DFT-PBEsol gives IrPTa in No. 62 a cell volume V of 170.6 Å³ and a number of atoms in the cell of 12. PET-OMAD-S (machine-learned potential) predicts that BaCaCu in I4mm has a cell volume V (Z = 2) of 191.4 Å³. PW91 gives Mg2AsH in P4/mmm a cell volume V of 65.84 Å³, a number of formula units Z of 1 and a volume per atom of 16.46 Å³. DFT-r2SCAN gives CrAl2 in I41/amd a cell volume V of 351.8 Å³, a number of atoms in the cell of 24 and a volume per atom of 14.66 Å³. DFT-PBEsol predicts that HfZr2NbS8 in I4/mmm has a cell volume V of 459.0 Å³, a number of atoms in the cell of 24 and a volume per atom of 19.13 Å³. r2SCAN+rVV10 predicts that CsKSe3Si in No. 12 has a cell volume V of 793.2 Å³ and a number of formula units Z of 4. DFT-r2SCAN predicts that O4SSe3Zr4 in No. 146 has a cell volume V (hexagonal axes) of 590.0 Å³ and a number of formula units Z of 3. PET-OMAD-S (machine-learned potential) gives C3TaTiW in No. 156 a cell volume V of 62.15 Å³ and a number of formula units Z of 1. DFT-PBEsol gives La3NY in No. 221 a cell volume V (5 atoms) of 135.5 Å³. DFT-PBEsol predicts that CsCu2P in No. 141 has a cell volume V of 470.5 Å³, a number of atoms in the cell of 16 and a volume per atom of 29.41 Å³. PET-OMat-S (machine-learned potential) predicts that CoFeLa2O6 in No. 123 has a cell volume V of 117.4 Å³ and a number of formula units Z of 1. DFT-PBE predicts that Cs2N4TiW in No. 82 has a cell volume V of 331.8 Å³ and a number of atoms in the cell of 16. DFT-PBEsol gives CdS2Se2Zn3 in No. 38 a cell volume V of 353.1 Å³ and a number of formula units Z of 2. PET-MAD-S 1.6 (machine-learned potential) predicts that AlKS2 in No. 119 has a cell volume V of 181.1 Å³, a number of formula units Z of 2 and a volume per atom of 22.64 Å³. DFT-r2SCAN predicts that AsGeTi in No. 129 has a cell volume V of 99.48 Å³, a number of formula units Z of 2 and a volume per atom of 16.58 Å³. DFT-r2SCAN predicts that Ag7Cu2 in No. 12 has a cell volume V of 288.1 Å³ and a number of atoms in the cell of 18.